First-principles data

At the PBEsol level, the V_Ce (q = 0) defect in CeNi₂P₂ in I4/mmm (25-atom host supercell) (remark: doubtful: the average over energy may be far from the value at the Fermi level itself, and can even change the other way) shows a DOS within ~0.4 eV of EF of 1.289 states/eV per atom.

At the PBEsol level, HfRhPb in Pnma (uniaxial strain ε = +0.75% along [100]) shows a DOS within ~0.4 eV of EF of 0.554 states/eV per atom, an E_strain of 0.141 meV atom⁻¹ and a σ (uniaxial, tension positive) of 0.519 GPa.

At the r2SCAN level, CaTiH₅ in Imma shows a DOS within ~0.4 eV of EF of 0.136 states/eV per atom, a spin polarization P close to the Fermi level of 75.78 % and a highest spin moment of any atom of 0.564 Bohr magnetons.

According to rVV10, Sn substituting for In in U2Ir2In in P4/mbm (1 in 6) has a DOS within ~0.4 eV of EF of 2.059 states/eV per atom, a spin polarization P close to the Fermi level of 53.49 %, a total magnetic moment per cell of 17.9 Bohr magnetons and a highest spin moment of any atom of 1.403 Bohr magnetons.

According to r2SCAN, Ti5Co2 in C2/c (+1% uniaxial strain along [010]) (remark: doubtful: the average over energy may be far from the value at the Fermi level itself, and can even change the other way) has a DOS within ~0.4 eV of EF of 0.882 states/eV per atom.

At the PBEsol level, Ca₂Pt₂Cd in Immm shows a DOS within ~0.4 eV of EF of 0.404 states/eV per atom.

At the HSE06 level, LaYPd4Al2 in P-6m2 shows a DOS within ~0.4 eV of EF of 0.416 states/eV per atom.

At the mBEEF level, ScTiHf₂Pd₁₂ in I4/mmm shows a DOS within ~0.4 eV of EF of 0.178 states/eV per atom and a mixing enthalpy with respect to P4/mmm ScHfPd₆ and P4/mmm TiHfPd₆ of -11.79 meV atom⁻¹.

At the PBEsol level, a neutral As interstitial in Ti3C2As in P63/mmc (48-atom cell) shows a DOS within ~0.4 eV of EF of 0.389 states/eV per atom.

At the PBEsol level, EuGaSi in P6₃/mmc shows a DOS within ~0.4 eV of EF of 2.249 states/eV per atom, a spin polarization P close to the Fermi level of 83.21 % and a highest spin moment of any atom of 6.487 Bohr magnetons.

At the HSE12 level, IrCo₆Ti₅ in Cmmm (in the IrCo₆Ni₅ lattice) shows a DOS within ~0.4 eV of EF of 0.514 states/eV per atom.

According to mBEEF, RaIrPtSe₅O in P1 has a DOS within ~0.4 eV of EF of 0.614 states/eV per atom.

At the LDA level, CuAl₂Ga₃O₈ in R3m shows a DOS within ~0.4 eV of EF of 0.459 states/eV per atom.

According to PBEsol, TaNbWC₃ in Fmm2 has a DOS within ~0.4 eV of EF of 0.388 states/eV per atom.

At the BEEF-vdW level, Ba6Sr2CaZn3 in Cmm2 shows a DOS within ~0.4 eV of EF of 1.244 states/eV per atom and a mixing enthalpy with respect to P4mm Ba₂SrZn and P4mm Ba₂CaZn of 1.420 meV atom⁻¹.

At the PBEsol level, the In_Sn defect (site 1 of 4) in Au₃CuSn₄ in P-3m1 (substitution level 1/24) shows a DOS within ~0.4 eV of EF of 0.348 states/eV per atom.

At the HSE06 level, Ba₃NbFe₂S₉ in P-3m1 (at a pressure of 0.5 GPa) shows a DOS within ~0.4 eV of EF of 0.280 states/eV per atom, a spin polarization P close to the Fermi level of -1.10 % and a highest spin moment of any atom of 3.959 Bohr magnetons.

At the BEEF-vdW level, the Ir_Pu (q = 0) defect in C15 PuIr₂ (24-atom host supercell) shows a DOS within ~0.4 eV of EF of 1.957 states/eV per atom, a spin polarization P close to the Fermi level of 69.57 %, a total magnetic moment per cell of 31.43 Bohr magnetons and a highest spin moment of any atom of 5.039 Bohr magnetons.

At the LDA level, Co₆PtGe₄ in P3m1 shows a DOS within ~0.4 eV of EF of 1.151 states/eV per atom, a spin polarization P close to the Fermi level of -28.83 % and a highest spin moment of any atom of 1.148 Bohr magnetons.

According to PBEsol, V2Ru3Ir3 in R-3m (2 + 2 superlattice) has a DOS within ~0.4 eV of EF of 0.810 states/eV per atom.

At the LDA level, In₃Al₄P₄Bi₃ in R3m (in the In₃Al₄P₄Sb₃ lattice) shows a DOS within ~0.4 eV of EF of 0.232 states/eV per atom.

At the OFR2 level, TaNb₂Al₉ in Fmmm shows a DOS within ~0.4 eV of EF of 0.164 states/eV per atom.

According to PBEsol, the Cu_Pd defect (next to 8 Pd and 4 W) in WPd₇ in I4/mmm (7.14% Cu doping) has a DOS within ~0.4 eV of EF of 0.852 states/eV per atom.

At the optB88-vdW level, V2Mo2Al3 in R-3m shows a DOS within ~0.4 eV of EF of 0.631 states/eV per atom.

According to PBEsol, Ca₂FeCo₃Si₄ in C222 has a DOS within ~0.4 eV of EF of 0.570 states/eV per atom, a Voigt–Reuss–Hill shear modulus of 83.15 GPa, a Young's modulus (Voigt–Reuss–Hill average) of 203.4 GPa, a highest Gamma-point phonon wavenumber of the calculated cell of 418.8 cm^-1, a mixing enthalpy with respect to I4/mmm CaFe₂Si₂ and I4/mmm CaCo₂Si₂ of -7.322 meV atom⁻¹ and a Poisson's ratio νH in the Hill approximation of 0.223.

According to rev-vdW-DF2, In₅GaN₃As₃ in P3m1 has a DOS within ~0.4 eV of EF of 0.309 states/eV per atom.

According to rVV10, the Sb_Mo defect (site 2 of 3) in TaMo₃Se₆Te₂ in P3m1 (substitution level 1/9) has a DOS within ~0.4 eV of EF of 0.358 states/eV per atom, a spin polarization P close to the Fermi level of -0.72 % and a highest spin moment of any atom of 0.138 Bohr magnetons.

At the HSE06 level, FePt2Sn4 in P-1 shows a DOS within ~0.4 eV of EF of 0.261 states/eV per atom and a highest spin moment of any atom of 3.233 Bohr magnetons.

According to HSE12s, Ir4Mg2CdSi in Fmm2 has a DOS within ~0.4 eV of EF of 0.240 states/eV per atom and a mixing enthalpy with respect to I4/mmm Ir₄Cd₃Si and I4/mmm Ir₄Mg₃Si of -31.49 meV atom⁻¹.

According to PBEsol, the Zn_Al defect in Ta₅Al₃C in P-31m (substitution level 1/18) has a DOS within ~0.4 eV of EF of 0.435 states/eV per atom.

According to r2SCAN+D3(BJ)-ATM, In8N3As5 in I-4m2 has a DOS within ~0.4 eV of EF of 0.189 states/eV per atom.

According to LDA, 4H-NbSe2 in P-6m2 has a DOS within ~0.4 eV of EF of 0.746 states/eV per atom.